Calculated properties

Formula & Symmetry & System & Method & Remark & Surface energy σ [J m⁻²] \\
\hline
tetragonal CuZn$_2$GaTe$_4$ (101) surface & I-42m & - & r2SCAN+rVV10 & - & 0.58 \\
monoclinic RhBi$_2$ (100) surface & P2$_1$/c & - & r2SCAN+rVV10 & - & 0.96 \\
Ta$_6$Co$_7$ mu phase (10-11) surface & - & 8.2 Å film & HSE06 hybrid DFT & doubtful: it includes the strain energy of another functional's geometry & 3.31 \\
Sc3PdPt2In3 & P-62m & (10-10) surface, ending in half a plane of ScPdIn over In & r2SCAN meta-GGA & - & 1.43 \\
rhombohedral Ti$_3$NbC$_2$N$_2$ (11-20) surface & R3m & 7.6 Å film & vdW-DF3-opt1 & doubtful: it includes the strain energy of another functional's geometry & 3.35 \\
trigonal Cs$_2$ZrF$_6$ (01-12) surface & P-3m1 & - & r2SCAN meta-GGA & - & 0.18 \\
LiHgIn3Bi4 & P-43m & (111) surface & r2SCAN+rVV10 & - & 0.45 \\
orthorhombic Cu$_2$SiTe$_3$ (010) surface & Fdd2 & 6.2 Å film & r2SCAN meta-GGA & doubtful: it includes the strain energy of another functional's geometry & 0.28 \\
hexagonal LuMn$_3$B$_2$ (11-21) surface & P6/mmm & - & r2SCAN meta-GGA & - & 2.23 \\
trigonal RaCd$_2$P$_2$ (11-20) surface & P-3m1 & 6.6 Å film & BEEF-vdW & doubtful: it includes the strain energy of another functional's geometry & 0.59 \\
monoclinic Mg$_3$Si$_4$O$_{10}$(O$_2$) & Cc & (010) slab & r2SCAN+rVV10 & perhaps lowered by a distortion & 1.38 \\
PdSiS3 & C2/m & (20-1) surface & r2SCAN+rVV10 & - & 0.17 \\
Nb$_6$Co$_7$ μ phase (01-12) surface & - & - & r2SCAN+rVV10 & - & 3.02 \\
orthorhombic Nb$_3$N (121) surface & Pnma & - & r2SCAN meta-GGA & - & 2.64 \\
monoclinic K$_4$Ti$_3$S$_{14}$ (11-1) surface & C2/c & K termination above S & r2SCAN meta-GGA & - & 0.17 \\
pseudobrookite-type Ga$_2$TiO$_5$ (023) surface & - & - & r2SCAN meta-GGA & - & 0.98 \\
cubic K$_3$NbTe$_4$ (110) surface & I-43m & - & r2SCAN+rVV10 & - & 0.28 \\
orthorhombic Re$_6$C$_2$N (010) surface & Cmcm & - & r2SCAN meta-GGA & - & 3.72 \\
tetragonal Ta$_2$W$_3$Si$_{10}$ (105) surface & I4/mmm & - & r2SCAN+rVV10 & - & 2.53 \\
tetragonal YPt$_2$Si$_2$ (100) surface & P4/nmm & YPt$_2$Si$_2$ termination above YPt$_2$Si$_2$ & r2SCAN meta-GGA & - & 1.40 \\
cubic TaTc (210) surface & Pm-3m & - & r2SCAN meta-GGA & - & 3.50 \\
rhombohedral CsAcS$_2$ (0001) surface & R-3m & - & r2SCAN+rVV10 & - & 0.47 \\
trigonal Sn$_3$Te$_2$Se (01-13) surface & P3m1 & - & r2SCAN+rVV10 & - & 0.35 \\
rhombohedral Fe$_3$AlC (0001) surface & R-3m & - & r2SCAN meta-GGA & - & 2.36 \\